First-principles data

According to r²SCAN with HSE06 band edges, a Pd vacancy in Pd2La2O5 (P42/m, tetragonal) (remark: further charges may be stable) has a number of unpaired electrons in the -1 charge state of 1 and a number of unpaired electrons in the -2 charge state of 0.00.
According to r²SCAN+rVV10, La7GeBi2N2 (I4/mmm, tetragonal) has a magnitude of CQ(Bi) of 111 MHz, a highest-frequency Bi NQR line of 18.4 MHz, a Vzz at the N nucleus of 0.13 ×10²¹ V/m², a N quadrupolar asymmetry parameter ηQ of 0.00, a magnitude of CQ(N) of 0.066 MHz and a highest-frequency N NQR line of 0.049 MHz.
According to MACE-MPA-0 (machine-learned potential), VZr3CN (Imm2, orthorhombic) has a min. optical phonon freq. at Γ (imag. as negative) of 109.6 1/cm.
According to r²SCAN with HSE06 band edges, HfRh3 on GaN(10-10) (remark: this method failed its lab check) has an electron Schottky barrier of 1.33 eV and a hole Schottky barrier of 1.82 eV.
According to r²SCAN, LaZnSbO (P4/nmm) has a highest principal lattice thermal conductivity (LTC) at 300 K from an r2SCAN phonon BTE calculation of 4.80 W/m-K.
According to r²SCAN, Ga2CuCo (P4/mmm, tetragonal) has a color coordinate L* of 77, a redness (a*) of -2, a b* value of 4 and a chroma C* of 4.
According to HSE, ZnCuSr2O2Se2 (P3m1, trigonal) has a calculated smallest direct gap of 1.36 eV.
At the PET-OMat-S (machine-learned potential) level, Sn4GeSe5 (I4) shows a heat of formation of -0.4 eV per atom.